Calculated properties

Within r²SCAN, YCrMoO6 (yttrium chromium molybdenum oxide) (space group P1) is found to have a cell volume per atom of 13 Å³/atom.
Sc4O4Se3 (space group Amm2) was studied in r²SCAN + SOC (remark: The undoped crystal's own electrons and holes change the coefficient by 10 μV/K or more up to 10¹⁸ per cm³ at 900 K, and the second set's often at heavier doping and lower temperature too. Those values hang on the gap, and on giving electrons and holes the same relaxation time. r2SCAN usually makes a gap too narrow. HSE06 gives these bands a gap of 1.39 eV), where its intrinsic a-axis thermopower at 600 K equals -431 μV K⁻¹, its intrinsic a-axis thermopower at 900 K equals -216 μV K⁻¹ and its thermoelectric power of the undoped crystal parallel to the b axis at 900 K equals 525 μV K⁻¹.
TlGaCr2O8 (thallium gallium chromium oxide) (space group P-3m1) was studied in r²SCAN, where its hole effective mass mh* in the (001) plane equals 1.8 mₑ and its hole effective mass along c equals 23 mₑ.
LaZnInS3 (lanthanum zinc indium sulfide) (space group Pnma) was studied in r²SCAN, where its In rms displacement from equilibrium along a, ⟨u_a²⟩^(1/2), at 298 K equals 0.163 angstrom, its RMS atomic displacement (In, b axis, 298 K) equals 0.207 angstrom, its rms displacement of In along c at 298 K equals 0.156 angstrom, its S rms displacement from equilibrium along a, ⟨u_a²⟩^(1/2), at 298 K equals 0.101 angstrom, its RMS atomic displacement (S, b axis, 298 K) equals 0.106 angstrom and its rms displacement of S along c at 298 K equals 0.108 angstrom.
ordered WS1.5Se0.5 (space group Imm2) was studied in GFN1-xTB (tight binding) (remark: doubtful: it relaxed to a cell whose proportions differ from the given one's by over 8%), where its calculated widest gap in the density of states around EF equals 1.588 eV and its calculated gap between the highest occupied and lowest unoccupied levels equals 1.588 eV.
Within r²SCAN, the La-Co-Ni compound La8Co3Ni2 (space group C2/m) is found to have a number of electrons per f.u. not assigned to any atom of 0.04.
S (elemental sulfur) (space group P4/n) was studied in QSGW with the vertex, where its vertex-corrected QSGW band gap equals 4.31 eV and its Eg^dir (QSGW + vertex) equals 4.37 eV. In experiments on S (Fddd), the band gap is 2.65 eV (direct).
amorphous SiO2/HfO2 with an oxide layer of 75% V and 25% Sr was studied in r²SCAN (remark: a learned potential made the glass), where its threshold voltage shift ΔVth equals -0.378 V, its thickness added by the inserted layer equals 3.38 angstrom and its energy per cation with respect to the bulk crystalline oxide equals -0.703 eV.
Within r²SCAN, LaYGe2 (lanthanum yttrium germanide) (space group Amm2) is found to have a wavelength of the reflectance dip of 740 nm and a reflectivity at the bottom of the spectral dip of 41 %.
Within a dielectric-dependent hybrid + SOC, β-Al0.75Ga1.25O3/β-Ga2O3 on β-Al0.25Ga1.75O3(−201) (remark: this method failed a lab check: barrier for holes) is found to have a barrier height for holes going from the first layer to the second layer of -0.113 eV.
Within r²SCAN, the Ta-Fe-Zn compound TaFe2Zn (space group Fm-3m) is found to have a Ta 5d PDOS at EF (states/eV/Ta atom) of 0.83, a Fe 3d PDOS at EF (states/eV/Fe atom) of 1.59 and a Zn 3d PDOS at EF (states/eV/Zn atom) of 0.024.
Within r²SCAN, Zn4BeS5 (space group I-4m2) is found to have a S11 + S12 at 0 K of 9.46 1/TPa, a 0 K compliance matrix element S13 of -5.17 1/TPa and a 0 K compliance matrix element S33 of 14.2 1/TPa.